Crystal	Symmetry	Case	Method	Remark	Result
orthorhombic LuGaO3	-	-	HSE06 hybrid DFT	-	calculated energy gap 5.7 eV
sternbergite (AgFe2S3)	-	temperature: 300 K	r2SCAN meta-GGA	-	size of cubic forces relative to harmonic forces in per cent for classical thermal motion 23; four-phonon scattering as a percentage of all scattering of heat-carrying phonons 22; Wigner coherence term as a percentage of total κ_L 12
cubic aluminum antimonide	-	oxygen-for-antimony substitution	HSE06 hybrid DFT	further charges may be stable	transition level ε(+/-) measured from the VBM 0.81 eV; transition level ε(+/-) measured down from the CBM 0.96 eV
SrNi(CN)4·5H2O	No. 12	-	r2SCAN+rVV10 shifted to the HSE06 gap	-	589 nm index of refraction with vibration direction nearly normal to (001) 1.57; refractive index for 589 nm light polarised parallel to the b-axis 1.72; refractive index n at 6° from [100] (λ = 589 nm) 1.73
sodium cuprate(III)	No. 58	temperature: 300	r2SCAN+U	-	largest principal value of the r2SCAN+U BTE lattice thermal conductivity tensor at 300 K 35.90 W/(m·K); κ_l,avg (300 K, isotopically pure, BTE, r²SCAN+U) 15.58 W/(m·K); r2SCAN+U BTE 4ph share of heat-carrying phonon scattering at T = 300 K 12.8 %; MFP above which phonons contribute half of κ_L at 300 K from the Boltzmann transport equation with r²SCAN+U 18.7 nm; lattice thermal conductivity along the a axis at 300 K from the Boltzmann transport equation with r2SCAN+U 4.83 W/(m·K); r2SCAN+U phonon thermal conductivity in the b direction at 300 K from the Boltzmann transport equation 5.67 W/(m·K)
Zr6FeMg5	Immm	-	DFT (PBEsol)	-	mean atomic volume 21 Å^3/atom
Ba3SrCa2Te6	C2/m	-	r2SCAN+rVV10	without LO-TO splitting	maximum zone-center phonon frequency (no LO-TO splitting) 175 cm^-1
HfZrAg8	C2/m	+1.2% uniaxial strain along [100]	r2SCAN meta-GGA	-	cell parameter a 5.177 Å; lattice constant b 14.59 Å; unit cell dimension c 5.136 Å; mass per unit volume 10.40 g/cm3; mean nearest-neighbor separation 2.882 Å; shortest Zr–neighbor distance in the first coordination shell 2.915 Å
amorphous Si66Sr26B8 oxynitride with 47% N	-	-	r2SCAN with HSE06's shift	a learned potential made the glass	calculated Tauc bandgap E_g 5.035 eV; refractive index at a wavelength of 633 nm 1.772
LaCmO2Br2	P4mm	-	r2SCAN+rVV10	-	calculated minimum direct band gap 4.22 eV
Sn6Te3SeS2	No. 12	-	HSE06 hybrid DFT	-	calculated energy gap 0.0 eV
marcasite-type ruthenium diphosphide	-	-	HSE06 hybrid DFT	-	E_form -0.8 eV per atom